Calculated properties

monoclinic ordered SrLaAgSe0.5S2.5 (space group Cm, no. 8) was studied in DFT-r2SCAN, where its mean bond length at the Se site for 2-fold coordination equals 2.999 Å and its mean bond length at the S site for 2-fold coordination equals 2.755 Å.